First-principles data

[DFT-r2SCAN] Mg2SnGeO6 [C2/m]: average distance from Ge to its 6 nearest neighbors = 1.926 Å, average distance from Sn to its 6 nearest neighbors = 2.060 Å